According to r2SCAN+D3(BJ), Sn3GeS4Se4 in P222 has a volume of the conventional unit cell of 363.0 Å³ and a number of atoms in the cell of 12. According to r2SCAN meta-GGA, MoSi in P4/nmm has a unit cell volume of 55.68 Å³, a number of formula units Z of 2 and a volume per atom of 13.92 Å³. At the r2SCAN meta-GGA level, LaPtH5 in Pmc21 shows a unit cell volume (14 atoms) of 146.6 Å³. According to r2SCAN+D3(BJ)-ATM, ZnMgO2 in Pmmn has a unit cell volume of 75.45 Å³ and a number of formula units Z of 2. According to BEEF-vdW, Cd2HgZnSe3S in Pmm2 has a unit cell volume of 224.1 Å³ and a number of formula units Z of 1. According to HSEsol, CuSiB6 in Cmce has a volume of the unit cell (64 atoms) of 560.0 Å³ and a volume per atom of 8.750 Å³. According to MACE-MPA-0 (machine-learned potential), ZrTiO4 in P2/c has a unit-cell volume of 160.6 Å³ and a number of atoms in the cell of 12. According to PET-OMat-S+D3(BJ) (machine-learned potential), In2SeS in Cm (remark: doubtful: it relaxed to a cell whose proportions differ from the given one's by over 8%) has a unit cell volume of 193.0 Å³ and a number of atoms in the cell of 8.